Computed values

thorium sulfide Th2S5 [Pbcn, No. 60], S-site P, site 8d at 0.1 0.4 0.15 | r2SCAN with HSE06 band edges | E(0/-1) - E_VBM 0.52 eV | E_CBM - E(0/-1) 2.21 eV
Ba5Si2N6 [P2_12_12_1, No. 19], N-site C, site 4a at 0.06 0.82 0.39 | DFT-HSE06 | E(+3/+2) - E_VBM 0.29 eV | E_CBM - E(+3/+2) 2.19 eV | E(0/-1) - E_VBM 1.46 eV | E_CBM - E(0/-1) 1.01 eV
monoclinic Sc2O3, Sc-site Mg, site 4i at 0.47 0 0.18 | DD-RSH-CAM (remark: further charges may be stable) | E(+1/-1) - E_VBM 1.51 eV | E_CBM - E(+1/-1) 4.91 eV
N57.14Si42.86 glass, N-site Cl, mean over sites | DFT-HSE06 (remark: this method failed its lab check in oxides; a learned potential made the glass; the carrier often lies away from the defect) | E(0/-1) - E_VBM 2.61 eV | E_CBM - E(0/-1) 1.60 eV
Y3O4Br [Cmcm], N on O's site, site 8f at 0 0.27 0.09 | r2SCAN with HSE06 band edges | E(+3/+2) - E_VBM 0.82 eV | E_CBM - E(+3/+2) 4.95 eV | E(0/-1) - E_VBM 2.32 eV | E_CBM - E(0/-1) 3.46 eV
4H-SiC [P63mc], Ba on C's site, site 2b at 1/3 2/3 0.44 | r2SCAN with HSE06 band edges (remark: further charges may be stable) | E(+1/0) - E_VBM 2.12 eV | E_CBM - E(+1/0) 1.02 eV | E_CBM - E(0/-1) 0.70 eV | E(-1/-2) - E_VBM 2.74 eV | E_CBM - E(-1/-2) 0.41 eV
calcium hafnium oxide Ca2Hf7O16 [R-3, No. 148], Ca-on-Hf antisite defect, site 18f at 0.0 0.37 0.89 | DFT-HSE06 (remark: further charges may be stable) | E(0/-1) - E_VBM 0.55 eV | E_CBM - E(0/-1) 5.42 eV | E(-1/-2) - E_VBM 1.05 eV | E_CBM - E(-1/-2) 4.93 eV
Li2SrGeS4 [I-42m, No. 121], Li-on-Ge antisite defect | DFT-HSE06 (remark: further charges may be stable) | E(+3/+1) - E_VBM 0.55 eV | E_CBM - E(+3/+1) 2.69 eV | E(+1/-1) - E_VBM 1.22 eV | E_CBM - E(+1/-1) 2.02 eV | E(-1/-3) - E_VBM 2.34 eV | E_CBM - E(-1/-3) 0.91 eV